[r2SCAN] BaNiAgP (P4/nmm): average Bader charge of Ba = 1.22 e, average Bader charge of Ni = 0.10 e, average Bader charge of Ag = -0.39 e, average Bader charge of P = -0.93 e
[r2SCAN] CrMnPd4Ga2 (P4/mmm, No. 123): electric field gradient Vzz at Cr = -2.39 ×10²¹ V/m², Cr quadrupolar asymmetry parameter ηQ = 0.00, absolute value of the nuclear quadrupole coupling constant of chromium = 8.66 MHz, Cr NQR frequency ν_NQR (highest line) = 4.33 MHz, electric field gradient Vzz at Mn = -1.00 ×10²¹ V/m², Mn quadrupolar asymmetry parameter ηQ = 0.00
[r2SCAN] Ti5N3H2 (R-3m, No. 166): electric field gradient Vzz at H = 0.18 ×10²¹ V/m², H quadrupolar asymmetry parameter ηQ = 0.00, absolute value of the nuclear quadrupole coupling constant of hydrogen = 0.012 MHz, H NQR frequency ν_NQR (highest line) = 0.009 MHz
[r2SCAN] Zr2Mo3Ir (P6_3/mmc, No. 194): density of states at the Fermi level with spin-orbit coupling = 0.81 per eV per atom